Computed values

Y2NBr2Cl (#12) by r2SCAN+rVV10 shifted to the HSE06 gap -> photon energy at which the direct absorption coefficient reaches 1 μm⁻¹ 3.59 eV, calculated absorption edge offset above Eg 0.66 eV, photon energy at which the direct absorption coefficient reaches 10 μm⁻¹ 4.83 eV, direct absorption coefficient at 589 nm 0.00 per μm, ideal solar conversion efficiency of a 0.5 micron thick PV cell without phonon-assisted absorption 0.7 %
hexagonal La2O3, vacancy–H defect pair (V_O–H_i) by r2SCAN meta-GGA -> ε(2−/3−) − Ev 4.26 eV
F-43m CdTe(110) on R3m RbIO3(11-20) by r2SCAN+rVV10 with HSE06 band edges -> valence band step from RbIO3 to CdTe 2.41 eV, conduction band step from RbIO3 to CdTe 0.11 eV
ZnCoFe4O8 (#160) by r2SCAN+U -> ∂Eg/∂p -16.9 meV/GPa, calculated band gap volume deformation potential 3.14 eV, calculated direct band gap deformation potential ∂Eg,dir/∂ln V 1.32 eV, d ln μ/d ln V of the magnetic moment μ 0.14, bulk modulus B 186 GPa
Ba6Te2Se3S (100) surface (#12), terminated by Ba2TeSe over Ba2SeS, from the bulk band edges by HSE06 hybrid DFT -> surface ionization potential (IP) 4.95 eV
beta-HfMo2O8 (#15), temp. 300 K by r2SCAN meta-GGA -> κph 2.5 W/m-K, lattice thermal conductivity without isotope scattering 2.5 W/m-K, lattice thermal conductivity κL for 100 nm grains 2.0 W/m-K, phonon thermal diffusivity Dph 1.1 mm²/s, constant-volume heat capacity 2.33 MJ/(m³ K), heat-capacity-weighted relative anharmonic linewidth (% of phonon frequency) 2.6
NaMg2(SO3)2(OH)·H2O (P-1) by HSE06 hybrid DFT -> ε∞ 2.48, refractive index (RI) 1.57, optical anisotropy Δn 0.073, electronic zero-frequency reflectivity R(0) 0.050, clamped-ion polarisability 13.6 Å³ per formula unit
CaCrCoP2 (#119) by r2SCAN meta-GGA -> magnitude of the Cr quadrupole coupling constant 6.79 MHz, maximum chromium nuclear quadrupole resonance (NQR) frequency 3.40 MHz, electric field gradient Vzz at Co -0.69 ×10²¹ V/m², cobalt electric field gradient (EFG) asymmetry parameter 0.00, magnitude of the Co quadrupole coupling constant 7.05 MHz, maximum cobalt nuclear quadrupole resonance (NQR) frequency 1.51 MHz
KSr3(CO3)4 (#155) by r2SCAN meta-GGA -> shortest C–O bond length 1.28 Å, shortest Sr–O bond length 2.47 Å, shortest K–O bond length 2.77 Å
Cd2GeSe4 (#121) by DD-RSH-CAM with spin-orbit coupling -> calculated band-gap energy 2.74 eV
Ti4CrPd3 (P4/mmm) by r2SCAN meta-GGA -> unscreened plasma energy of the conduction electrons 3.38 eV, minimum unscreened ħω_p over polarizations 2.87 eV, position of the lowest plasmon resonance 11.03 eV, plasmonic figure of merit −ε′/ε″ at 633 nm 0.17, total solar absorptance of an opaque surface 40 %, visible light transmittance of a 10 nm film 28 %
ZrGa on a β-Ga2O3(100) substrate by r2SCAN with HSE06 band edges (remark: this method failed its lab check) -> electron Schottky barrier 0.11 eV, hole Schottky barrier 4.08 eV
CaRu4Si2 (Cmmm) by r2SCAN meta-GGA -> unscreened plasma energy of the conduction electrons 2.53 eV, minimum unscreened ħω_p over polarizations 1.21 eV, position of the lowest plasmon resonance 16.19 eV, total solar absorptance of an opaque surface 40 %, visible light transmittance of a 10 nm film 11 %, width of the hyperbolic region 0.03 eV
GeSe on HgI2 by r2SCAN+rVV10 with HSE06 band edges -> conduction band step from HgI2 to GeSe 0.693 eV
ordered GaTe0.75Se0.25 (#156), shear strain of +2.25% between the [0001] and [11-20] directions by r2SCAN+D3(BJ) -> wavenumber of the lowest-lying optical phonon at the Brillouin zone centre (negative if imaginary) 15.80 cm^-1
rock-salt AgBr (Fm-3m) by B3LYP -> C33 41.7 GPa, C44 9.4 GPa, C66 9.4 GPa; vs experimental value: C44 = 7.2 GPa (rock-salt, single crystal, 300 K)
Sc2CF2 (#166) by mBJ (remark: doubtful) -> conduction-band effective mass 0.97 mₑ
LaAc2NpO8 (#10) by r2SCAN meta-GGA -> electric field gradient Vzz at La -20.1 ×10²¹ V/m², lanthanum electric field gradient (EFG) asymmetry parameter 0.05, magnitude of the La quadrupole coupling constant 99.9 MHz, maximum lanthanum nuclear quadrupole resonance (NQR) frequency 21.4 MHz, electric field gradient Vzz at Ac 26.5 ×10²¹ V/m², actinium electric field gradient (EFG) asymmetry parameter 0.81
Ga3VO7 (#160), p-type conduction by HSE06+SOC -> Seebeck coefficient α for a doping density of 1e+18/cm³ at 300 K 686 μV K⁻¹, Seebeck coefficient α for a doping density of 1e+19/cm³ at 300 K 488 μV K⁻¹, Seebeck coefficient α for a doping density of 1e+20/cm³ at 300 K 292 μV K⁻¹, Seebeck coefficient α for a doping density of 1e+21/cm³ at 300 K 116 μV K⁻¹
CsCl-type RhAl, free carriers (electrons) by HSE06+SOC -> Seebeck coefficient α for a doping density of 1e+18/cm³ at 300 K -3 μV K⁻¹, Seebeck coefficient α for a doping density of 1e+19/cm³ at 300 K -3 μV K⁻¹, Seebeck coefficient α for a doping density of 1e+20/cm³ at 300 K -3 μV K⁻¹, Seebeck coefficient α for a doping density of 1e+21/cm³ at 300 K -3 μV K⁻¹
Ti3Nb (#194) by r2SCAN meta-GGA -> width of the hyperbolic region 0.00 eV, average interband ε₂ between 800 and 2500 nm 41
half-Heusler ScNiBi by r2SCAN meta-GGA -> bulk modulus 99 GPa
LaYV2O8 (#119), P = 12 GPa by r2SCAN meta-GGA -> wavenumber of the lowest-lying optical phonon at the Brillouin zone centre (negative if imaginary) -90.23 cm^-1, ⟨ε∞⟩ 4.105, isotropically averaged refractive index n(λ → ∞) 2.026, optical birefringence (extraordinary minus ordinary) 0.176
Cu2ZnO3 (#119) by r2SCAN+U -> atomic volume 11.2 Å³/atom
fluorite CdF2 (Fm-3m) by vdW-DF2 -> formation energy from the elements -2.41 eV/atom; vs experimental value: formation enthalpy = -700.4 kJ/mol (298 K, fluorine bomb calorimetry)
amorphous Si89La11 oxynitride with 21% N by r2SCAN+rVV10 (remark: a learned potential made the glass) -> minimum thermal conductivity at 300 K (Cahill-Pohl model) 1.1 W/m-K, high-temperature k_min from the Cahill model 1.3 W/m-K, speed of sound (longitudinal) 6.06 km/s, transverse sound velocity 3.54 km/s
La2YAu2Zn2Si4 (Immm) by r2SCAN meta-GGA -> reflectivity at 450 nm 48 %, reflectivity at 550 nm 46 %, reflectivity at 633 nm 47 %, reflectivity at 650 nm 47 %
Cs3K2AuBi2 (#166) by r2SCAN+rVV10 -> electric field gradient Vzz at K 1.28 ×10²¹ V/m², potassium electric field gradient (EFG) asymmetry parameter 0.00, magnitude of the K quadrupole coupling constant 1.87 MHz, maximum potassium nuclear quadrupole resonance (NQR) frequency 0.934 MHz, electric field gradient Vzz at Bi 35.7 ×10²¹ V/m², bismuth electric field gradient (EFG) asymmetry parameter 0.00
MgGeSe2 (P-3m1), electrons by HSE06+SOC -> Seebeck coefficient α for a doping density of 1e+18/cm³ at 300 K -289 μV K⁻¹, Seebeck coefficient α for a doping density of 1e+19/cm³ at 300 K -123 μV K⁻¹, Seebeck coefficient α for a doping density of 1e+20/cm³ at 300 K -98 μV K⁻¹, Seebeck coefficient α for a doping density of 1e+21/cm³ at 300 K -44 μV K⁻¹
Mo6Co7 (#166) by r2SCAN+SOC -> spin magnetization 0.81 T
Sc2Ni3In5 (Cmc21) by r2SCAN meta-GGA -> Fermi-level density of states 0.50 per eV per atom
cubic LaPt2(100)/rhombohedral LaCuO2(01-12) stack by r2SCAN+rVV10 -> minimum atom–atom distance between film and substrate 2.28 Å, potential step due to the interface dipole -0.20 eV